Simulation summary

r2SCAN meta-GGA gives CeNi2As2 in I4/mmm an electrons per atom (filled shells, Ce 5d) of 2.4, an electrons per atom (filled shells, Ce 4f) of 1.2, a band centre from the Fermi level (filled shells, Ce 4f) of -0.52 eV, an electrons per atom (filled shells, Ni 3d) of 8.9, a band centre from the Fermi level (filled shells, Ni 3d) of -2.09 eV and an electrons per atom (filled shells, As 4s) of 1.5. r2SCAN+rVV10 predicts that Cs3KPo2O6 in P-3m1 has an electrons per atom (filled shells, Cs 5p) of 5.9, a band centre from the valence band top (filled shells, Cs 5p) of -6.54 eV, an electrons per atom (filled shells, K 3p) of 6.0, a band centre from the valence band top (filled shells, K 3p) of -11.11 eV, an electrons per atom (filled shells, Po 6p) of 2.1 and a band centre from the valence band top (filled shells, Po 6p) of -2.97 eV. r2SCAN meta-GGA gives LaCoAl in Pbcm an electrons per atom (filled shells, Al 3p) of 2.2 and a band centre from the Fermi level (filled shells, Al 3p) of -2.68 eV. r2SCAN meta-GGA predicts that HoB2C2 in P4/mbm has an electrons per atom (filled shells, Ho 5d) of 1.8, an electrons per atom (filled shells, B 2p) of 2.3, an electrons per atom (filled shells, C 2p) of 3.4 and a band centre from the Fermi level (filled shells, C 2p) of -5.66 eV. r2SCAN+rVV10 gives CuSiO3 in Pmma an electrons per atom (filled shells, Cu 3d) of 9.2, a band centre from the valence band top (filled shells, Cu 3d) of -2.04 eV, an electrons per atom (filled shells, Si 3p) of 0.9, a band centre from the valence band top (filled shells, Si 3p) of -5.92 eV, an electrons per atom (filled shells, O 2p) of 5.2 and a band centre from the valence band top (filled shells, O 2p) of -4.27 eV. r2SCAN meta-GGA predicts that Ag1 Al2 Zn6 in C2/m, #12 has an electrons per atom (filled shells, Ag 4d) of 9.8, a band centre from the Fermi level (filled shells, Ag 4d) of -6.03 eV, an electrons per atom (filled shells, Zn 3d) of 10, a band centre from the Fermi level (filled shells, Zn 3d) of -7.87 eV, an electrons per atom (filled shells, Al 3p) of 3.1 and a band centre from the Fermi level (filled shells, Al 3p) of -3.51 eV. r2SCAN meta-GGA gives LaPdTl in P-62m an electrons per atom (filled shells, La 5d) of 2.1, a band centre from the Fermi level (filled shells, La 5d) of -2.18 eV, an electrons per atom (filled shells, La 4f) of 0.2, a band centre from the Fermi level (filled shells, La 4f) of -1.64 eV, an electrons per atom (filled shells, Pd 4d) of 9.3 and a band centre from the Fermi level (filled shells, Pd 4d) of -3.10 eV. r2SCAN meta-GGA predicts that F11 O5 Sb7 in C2, #5 has an electrons per atom (filled shells, F 2p) of 5.6 and a band centre from the valence band top (filled shells, F 2p) of -3.50 eV. r2SCAN meta-GGA predicts that H2 Na1 O4 P1 in P21/c, #14 has an electrons per atom (filled shells, H 1s) of 0.4, a band centre from the valence band top (filled shells, H 1s) of -7.29 eV, an electrons per atom (filled shells, P 3p) of 1.1, a band centre from the valence band top (filled shells, P 3p) of -4.98 eV, an electrons per atom (filled shells, O 2p) of 5.0 and a band centre from the valence band top (filled shells, O 2p) of -2.67 eV. r2SCAN meta-GGA predicts that Cu1 Hf3 Pt12 in P4/mmm, #123 has an electrons per atom (filled shells, Hf 5d) of 2.9, a band centre from the Fermi level (filled shells, Hf 5d) of -3.95 eV, an electrons per atom (filled shells, Pt 5d) of 8.9, a band centre from the Fermi level (filled shells, Pt 5d) of -3.62 eV, an electrons per atom (filled shells, Cu 3d) of 9.8 and a band centre from the Fermi level (filled shells, Cu 3d) of -1.94 eV. r2SCAN meta-GGA gives Hf1 Mg1 Zr2 in P4/mmm, #123 an electrons per atom (filled shells, Hf 5d) of 3.0, a band centre from the Fermi level (filled shells, Hf 5d) of -1.55 eV, an electrons per atom (filled shells, Zr 4d) of 3.3 and a band centre from the Fermi level (filled shells, Zr 4d) of -1.33 eV. r2SCAN meta-GGA predicts that Ag2 Ba8 In3 in Cmmm, #65 has an electrons per atom (filled shells, In 5p) of 3.1 and a band centre from the Fermi level (filled shells, In 5p) of -0.93 eV. r2SCAN meta-GGA gives Co1 Rh1 Sb2 in Pmma, #51 an electrons per atom (filled shells, Sb 5p) of 3.3 and a band centre from the Fermi level (filled shells, Sb 5p) of -3.93 eV. r2SCAN+U gives B1 Fe2 Ga1 O5 in Pbam, #55 an electrons per atom (filled shells, Fe 3d) of 6.2, a band centre from the valence band top (filled shells, Fe 3d) of -3.76 eV, an electrons per atom (filled shells, Ga 4s) of 0.5, a band centre from the valence band top (filled shells, Ga 4s) of -8.02 eV, an electrons per atom (filled shells, Ga 4p) of 0.8 and a band centre from the valence band top (filled shells, Ga 4p) of -6.20 eV. r2SCAN meta-GGA predicts that O5 Pb2 Te1 in C2/c, #15 has an electrons per atom (filled shells, Pb 6s) of 1.8, a band centre from the valence band top (filled shells, Pb 6s) of -5.38 eV, an electrons per atom (filled shells, Pb 6p) of 0.9, a band centre from the valence band top (filled shells, Pb 6p) of -3.21 eV, an electrons per atom (filled shells, Te 5s) of 0.7 and a band centre from the valence band top (filled shells, Te 5s) of -9.87 eV. r2SCAN+rVV10 predicts that Hf5 P2 Te4 in R-3m, #166 has an electrons per atom (filled shells, Hf 5d) of 3.2, a band centre from the Fermi level (filled shells, Hf 5d) of -3.25 eV, an electrons per atom (filled shells, P 3p) of 3.7, a band centre from the Fermi level (filled shells, P 3p) of -4.62 eV, an electrons per atom (filled shells, Te 5s) of 1.7 and a band centre from the Fermi level (filled shells, Te 5s) of -11.96 eV. r2SCAN meta-GGA gives Ir1 Si3 Sr1 in I4mm, #107 an electrons per atom (filled shells, Ir 5d) of 8.2, a band centre from the Fermi level (filled shells, Ir 5d) of -3.39 eV, an electrons per atom (filled shells, Si 3p) of 2.9 and a band centre from the Fermi level (filled shells, Si 3p) of -3.60 eV. r2SCAN+rVV10 predicts that C9H6CoN8O2 in C2, #5 has an electrons per atom (filled shells, Co 3d) of 7.2, a band centre from the valence band top (filled shells, Co 3d) of -1.96 eV, an electrons per atom (filled shells, C 2p) of 2.3, a band centre from the valence band top (filled shells, C 2p) of -5.61 eV, an electrons per atom (filled shells, O 2p) of 4.5 and a band centre from the valence band top (filled shells, O 2p) of -3.75 eV. r2SCAN+U gives Ba4YMo3O12 in Immm an electrons per atom (filled shells, O 2p) of 5.0 and a band centre from the valence band top (filled shells, O 2p) of -3.62 eV. r2SCAN meta-GGA gives Sc8GeAs3Se4 in R-3m an electrons per atom (filled shells, As 4s) of 1.6, a band centre from the Fermi level (filled shells, As 4s) of -11.61 eV, an electrons per atom (filled shells, As 4p) of 4.1, a band centre from the Fermi level (filled shells, As 4p) of -3.44 eV, an electrons per atom (filled shells, Se 4p) of 4.8 and a band centre from the Fermi level (filled shells, Se 4p) of -4.80 eV. r2SCAN+rVV10 predicts that Cl6 Ru1 Tl1 Zn1 in P312, #149 has an electrons per atom (filled shells, Tl 6s) of 2.0, a band centre from the valence band top (filled shells, Tl 6s) of -3.92 eV, an electrons per atom (filled shells, Tl 6p) of 0.7, an electrons per atom (filled shells, Zn 3d) of 10, a band centre from the valence band top (filled shells, Zn 3d) of -6.42 eV and an electrons per atom (filled shells, Ru 4d) of 6.6. r2SCAN meta-GGA gives Ag2 Rh1 Se6 V2 in P-1, #2 an electrons per atom (filled shells, Se 4p) of 4.5 and a band centre from the valence band top (filled shells, Se 4p) of -3.13 eV. r2SCAN meta-GGA predicts that Fe6 Ge3 Sc2 in P-62m, #189 has an electrons per atom (filled shells, Ge 4p) of 3.3 and a band centre from the Fermi level (filled shells, Ge 4p) of -3.32 eV. r2SCAN meta-GGA predicts that Al1 Na1 P2 S6 in Fdd2, #43 has an electrons per atom (filled shells, Al 3p) of 1.7, an electrons per atom (filled shells, P 3p) of 2.9, an electrons per atom (filled shells, S 3p) of 4.6 and a band centre from the valence band top (filled shells, S 3p) of -2.14 eV. r2SCAN+rVV10 gives As1 B1 Ba3 S7 in Pnma, #62 an electrons per atom (filled shells, S 3p) of 4.9 and a band centre from the valence band top (filled shells, S 3p) of -2.02 eV. r2SCAN+rVV10 predicts that C8H8Br2N2O3 in Cc has an electrons per atom (filled shells, C 2p) of 2.6, a band centre from the valence band top (filled shells, C 2p) of -4.71 eV, an electrons per atom (filled shells, H 1s) of 0.7, a band centre from the valence band top (filled shells, H 1s) of -5.27 eV, an electrons per atom (filled shells, O 2p) of 4.5 and a band centre from the valence band top (filled shells, O 2p) of -3.55 eV. r2SCAN meta-GGA predicts that Au1 C1 Y2 in P63/mmc, #194 has an electrons per atom (filled shells, Y 4d) of 2.0, an electrons per atom (filled shells, Au 5d) of 9.6, a band centre from the Fermi level (filled shells, Au 5d) of -5.12 eV, an electrons per atom (filled shells, C 2p) of 3.4 and a band centre from the Fermi level (filled shells, C 2p) of -1.89 eV. r2SCAN meta-GGA gives Gd1 H1 Po1 in P-6m2, #187 an electrons per atom (filled shells, Gd 5d) of 2.1, a band centre from the valence band top (filled shells, Gd 5d) of -2.27 eV, an electrons per atom (filled shells, Gd 4f) of 7.1, a band centre from the valence band top (filled shells, Gd 4f) of -4.96 eV, an electrons per atom (filled shells, H 1s) of 1.2 and a band centre from the valence band top (filled shells, H 1s) of -3.17 eV. r2SCAN+U predicts that Co1 O6 Sr2 Ti1 in P4/mmm, #123 has an electrons per atom (filled shells, Co 3d) of 6.7, a band centre from the Fermi level (filled shells, Co 3d) of -5.37 eV, an electrons per atom (filled shells, Ti 3d) of 1.9, a band centre from the Fermi level (filled shells, Ti 3d) of -3.76 eV, an electrons per atom (filled shells, O 2p) of 5.1 and a band centre from the Fermi level (filled shells, O 2p) of -2.63 eV. r2SCAN meta-GGA gives B6 Y1 in Pm-3m, #221 an electrons per atom (filled shells, Y 4d) of 1.6, a band centre from the Fermi level (filled shells, Y 4d) of -4.60 eV, an electrons per atom (filled shells, B 2p) of 2.5 and a band centre from the Fermi level (filled shells, B 2p) of -6.28 eV. r2SCAN+rVV10 gives As2 Ba1 Cu1 Sn1 in C2/m, #12 an electrons per atom (filled shells, Sn 5p) of 2.5, an electrons per atom (filled shells, As 4s) of 1.7, a band centre from the Fermi level (filled shells, As 4s) of -10.70 eV, an electrons per atom (filled shells, As 4p) of 4.1 and a band centre from the Fermi level (filled shells, As 4p) of -2.77 eV. r2SCAN+U+rVV10 predicts that I6 Ta1 V1 in P-31m, #162 has an electrons per atom (filled shells, Ta 5d) of 3.8, an electrons per atom (filled shells, V 3d) of 3.8, a band centre from the valence band top (filled shells, V 3d) of -1.89 eV, an electrons per atom (filled shells, I 5p) of 5.2 and a band centre from the valence band top (filled shells, I 5p) of -3.33 eV.